Computed values

formula & symmetry & system & theory & remark & result \\
\hline
Ga$_{2}$AgAsSe$_{2}$ & I$\bar{4}$m2 & arsenic vacancy (V$_\text{As}$), at the allowed chemical potentials that minimize its formation energy & r²SCAN+rVV10 with HSE06 band edges & further charges may be stable & E$_{form}$ at the VBM (q = +1) 2.58 eV; E$_{form}$ at the VBM (q = -1) 3.68 eV; E$_{form}$ at the VBM (q = -2) 4.93 eV; E$_{form}$ at the VBM (q = -3) 6.05 eV \\
Cd2SeS & P3m1 & - & r²SCAN+rVV10 and r²SCAN & signs depend on the cell's orientation & piezoelectric modulus d$_{15}$ 14.5 pC/N; piezoelectric modulus d$_{22}$ -1.7 pC/N; piezoelectric modulus d$_{31}$ 4.9 pC/N; piezoelectric modulus d$_{33}$ -9.5 pC/N \\
Tl$_{2}$Ni$_{2}$PtIrTi$_{2}$ & P$\bar{4}$m2 & - & PET-OMat-S (machine-learned potential) & without LO-TO splitting & highest Γ-point phonon frequency 249 cm^-1 \\
RbBa4Sb3O & I4/mcm & - & r²SCAN + spin-orbit coupling & The undoped crystal's own electrons and holes change the coefficient by 10 μV/K or more up to 10¹⁸ per cm³ at 900 K, and the second set's often at heavier doping and lower temperature too. Those values hang on the gap, and on giving electrons and holes the same relaxation time. r2SCAN usually makes a gap too narrow. HSE06 gives these bands a gap of 1.51 eV & thermopower S (undoped, T = 600 K) -300 uV/K; thermopower S (undoped, T = 900 K) -295 uV/K \\
ZnSnF$_{6}$ (zinc hexafluorostannate) & R$\bar{3}$ & p-type transport & HSE06 + spin-orbit coupling & - & maximum power factor per unit relaxation time (PF/τ) at room temperature 35 ×10¹⁰ W/(m K² s); maximum power factor per unit relaxation time (PF/τ) at 600 K 45 ×10¹⁰ W/(m K² s); maximum power factor per unit relaxation time (PF/τ) at 900 K 43 ×10¹⁰ W/(m K² s) \\
intermetallic Fe$_{3}$Ir$_{8}$ & C2/m & - & r2SCAN & - & absolute local spin moment on Fe including SOC 3.13 Bohr magnetons; net μ$_{spin}$ (SOC) 3.20 μB per formula unit \\
lithium europium oxide (LiEu$_{3}$O$_{4}$) & Pnma & - & r2SCAN & - & L* (CIELAB colour) 42; a* 6; b* (CIELAB color) -1; chroma (C*$_{ab}$) 6 \\
calcium indium aluminum sulfide (Ca$_{2}$InAlS$_{5}$) & Cmc2$_{1}$ & p-type transport & HSE06 + spin-orbit coupling & - & Seebeck coefficient α for a doping density of 1e+18/cm³ at 600 K 726 uV/K; Seebeck coefficient α for a doping density of 1e+19/cm³ at 600 K 527 uV/K; Seebeck coefficient α for a doping density of 1e+20/cm³ at 600 K 330 uV/K; Seebeck coefficient α for a doping density of 1e+21/cm³ at 600 K 142 uV/K \\
Mn$_{2}$Sc$_{2}$Ge$_{2}$C & C2/m & - & r2SCAN & - & Sc 3d orbital occupancy per atom 1.8; Sc 3d-band center vs. E$_{F}$ (occupied states) -2.56 eV; Mn 3d orbital occupancy per atom 5.7; Mn 3d-band center vs. E$_{F}$ (occupied states) -2.92 eV; Ge 4s orbital occupancy per atom 1.4; Ge 4s-band center vs. E$_{F}$ (occupied states) -9.43 eV \\
intermetallic NbRh$_{6}$Ir$_{2}$ & C2/m & 193Ir Mössbauer spectrum & r2SCAN & - & Ir Mössbauer isomer shift with respect to iridium metal 0.84 mm/s \\
intermetallic Ca$_{2}$Ir$_{2}$In & Immm & - & PBEsol & - & mass density 8.95 g/cm3; E$_{hull}$ (compound itself excluded from the hull) 47 meV per atom; DOS(E$_{F}$) 0.40 per eV per atom \\
amorphous Al$_{2}$O$_{3}$-MgO (40.8 mol% Al$_{2}$O$_{3}$, balance MgO) & - & - & r²SCAN with HSE06's shift & a learned potential made the glass & calculated optical gap E$_{opt}$ from Tauc extrapolation 4.93 eV; refractive index at 633 nm 1.675 \\
intermetallic Sr$_{4}$Al$_{5}$La & P4/mmm & - & SOGGA & - & calculated VBM–CBM gap 0.00 eV \\
cesium gold bromide (Cs$_{4}$AuBr$_{7}$) & C2/m & - & r²SCAN+rVV10 & - & Cs 5p orbital occupancy per atom 6.0; Cs 5p-band center vs. E$_{F}$ (occupied states) -7.70 eV; Au 5d orbital occupancy per atom 9.5; Au 5d-band center vs. E$_{F}$ (occupied states) -3.89 eV; Br 4p orbital occupancy per atom 5.5; Br 4p-band center vs. E$_{F}$ (occupied states) -2.22 eV \\
lanthanum gold gallium germanide (La$_{2}$Au$_{3}$Ga$_{4}$Ge) & P$\bar{4}$m2 & - & r2SCAN & - & optical dielectric constant (real part, 633 nm) -2.6; imaginary relative permittivity (2nk) at 633 nm 20 \\
L12 InMg$_{3}$ (1 1 0) surface & - & - & r2SCAN & - & γ$_{surf}$ 0.72 J/m² \\
α-cesium tetraiodocadmate & P2$_{1}$/m & - & r²SCAN+rVV10 & - & main component V$_{zz}$ of the EFG tensor at Cd -1.72 ×10²¹ V/m²; Cd quadrupolar asymmetry parameter η$_{Q}$ 0.81 \\
intermetallic CrMn$_{3}$ & P$\bar{4}$m2 & - & r2SCAN & - & electronic density of states at the Fermi level N(E$_{F}$) 0.50 per eV per atom \\
intermetallic K$_{2}$Hg$_{7}$ & P$\bar{3}$m1 & - & r2SCAN & - & R at λ = 450 nm 48 %; R at λ = 550 nm 43 %; R at λ = 633 nm 40 %; R at λ = 650 nm 39 % \\
gadolinium silver gallium oxide (Gd$_{8}$AgGa$_{7}$O$_{24}$) & P2$_{1}$/c & (1 0 0)-oriented surface & r2SCAN & - & γ$_{surf}$ 1.13 J/m² \\
Ni$_{3}$Se$_{2}$(10$\bar{1}$1) (R32) on a GaAs(110) (F$\bar{4}$3m) substrate & - & - & r²SCAN+rVV10 with HSE06 band edges & this method failed a lab check: a barrier's change between two metals on one substrate & Schottky barrier Φ$_{n}$ 0.469 eV; Schottky barrier Φ$_{p}$ 0.837 eV \\
zinc manganese telluride (Zn$_{4}$MnTe$_{5}$) & I$\bar{4}$ & calculated at 300 K & r²SCAN+rVV10 & - & median mean free path of heat carriers 420 nm; median group velocity v$_{g}$ of the heat carriers 2.1 km s⁻¹; median τ$_{ph}$ (heat carriers) 200 ps \\
Sr4Ta2O9 & P-3c1 & - & Boltzmann equation in r²SCAN & - & fractional contribution of intermode tunnelling to κ$_{ph}$ at room temperature from the phonon Boltzmann equation in r2SCAN 24.79 %; κ$_{L}$,max/κ$_{L}$,min at room temperature (r2SCAN, BTE) 1.22; lowest directional κ$_{L}$ at room temperature (r2SCAN, phonon BTE) 1.70 W/(m K); mean relative phonon linewidth at room temperature (BTE, r2SCAN) 3.81 %; κ$_{l}$,avg at room temperature (r²SCAN) 1.82 W/(m K) \\
sodium thallium manganese chloride (NaTl$_{3}$MnCl$_{6}$) & R$\bar{3}$c & - & r²SCAN+U+rVV10 & - & absolute local spin moment on Mn including SOC 4.49 Bohr magnetons \\
K2(HF)4(HF2)F & P21/c & - & r2SCAN & - & rms displacement of F along the a axis at 298 K 0.178 Å; square root of the b-axis mean-square displacement of F at 298 K 0.198 Å; u$_{rms}$ of F along c at 298 K 0.187 Å \\
Ca3Am2Sb3O14 & C2/m & - & r2SCAN & - & volume per atom 13.2 Å³/atom \\
lanthanum scandium indium oxide (La$_{2}$ScInO$_{6}$) & P2$_{1}$/c & - & r2SCAN & - & rms displacement of In along the a axis at 298 K 0.061 Å; square root of the b-axis mean-square displacement of In at 298 K 0.060 Å; u$_{rms}$ of In along c at 298 K 0.060 Å; rms displacement of O along the a axis at 298 K 0.085 Å; square root of the b-axis mean-square displacement of O at 298 K 0.087 Å; u$_{rms}$ of O along c at 298 K 0.088 Å \\
cesium lead neptunium telluride (CsPbNpTe$_{3}$) & P2$_{1}$/m & - & r²SCAN+rVV10 & - & volume per atom 42.3 Å³/atom \\
chromium titanium vanadium oxide (CrTiVO$_{6}$) & P4$_{2}$nm & - & r²SCAN+U & - & volume per atom 10.0 Å³/atom \\
AuRbCs$_{3}$I$_{2}$Cl & Pm & - & AK13 & - & calculated direct gap E$_{g}$,dir 5.263 eV \\
monoclinic lutetium(III) oxide & C2/m & - & r2SCAN & - & Fröhlich α (electrons) 2.86; electron polaron binding energy E$_{p}$ 183 meV; electron polaron effective mass 1.8 m_0; dimensionless Fröhlich hole–phonon coupling constant 5.56; mean energy of the longitudinal polar phonons 62 meV \\
In2Ga2AsSb3 & P3m1 & - & PET-MAD-S 1.6 (machine-learned potential) & - & heat of formation -0.21 eV atom⁻¹ \\